DFT results

* Cu3Ga [I4/mmm]: r2SCAN meta-GGA real part ε_1 of the complex permittivity for 633 nm light -13, Im(ε) at 633 nm 7.3
* Sc4Pt3Au [R-3m]: r2SCAN meta-GGA real part ε_1 of the complex permittivity for 633 nm light -5.8, Im(ε) at 633 nm 5.7
* K8SrTe6 [I-42m]: r2SCAN+rVV10 real part ε_1 of the complex permittivity for 633 nm light 3.3, Im(ε) at 633 nm 0.08
* Ba2Au6GaSi2 [R-3m]: r2SCAN meta-GGA real part ε_1 of the complex permittivity for 633 nm light -2.6, Im(ε) at 633 nm 15
* BaIn6Bi4 [P-6m2]: r2SCAN+rVV10 real part ε_1 of the complex permittivity for 633 nm light -6.7, Im(ε) at 633 nm 38
* Ba4SbAs2 [I-42d]: r2SCAN+rVV10 real part ε_1 of the complex permittivity for 633 nm light 11, Im(ε) at 633 nm 1.4
* Ni2RuAl3 [P4/mmm]: r2SCAN meta-GGA real part ε_1 of the complex permittivity for 633 nm light -1.7, Im(ε) at 633 nm 13
* La2MgZn3Ga4 [P-4m2]: r2SCAN meta-GGA real part ε_1 of the complex permittivity for 633 nm light -2.5, Im(ε) at 633 nm 25